DFT results

Task: estimate the DFT-PBEsol result for InB2NSb2 (space group Cm).
Answer: unit cell volume (12 atoms) 215.4 Å³

Task: estimate the DFT-r2SCAN result for Ruddlesden-Popper Sr2TiO4 (space group I4/mmm).
Answer: conventional cell volume (Z = 2) 190.3 Å³ and volume per atom 13.59 Å³

Task: estimate the DFT-r2SCAN result for La2RuCu3Ga4 (space group P-4m2).
Answer: unit cell volume (10 atoms) 183.4 Å³ and volume per atom 18.34 Å³

Task: estimate the DFT-PBEsol result for HfAuAg (space group I4mm).
Answer: cell volume 107.5 Å³ and number of formula units Z 2